First-principles data

We ran DFT-r2SCAN on K2Ag2ZrS4 (space group C222, No. 21) and found that its mean electronic relative permittivity is 4.340 and its long-wavelength refractive index (mean over directions) is 2.083. When La2CuZn4Al3 (space group P-4m2, No. 115) is calculated with DFT-r2SCAN, the interband ε2 (3 eV) is 13 and the interband ε2 (5 eV) is 8.8.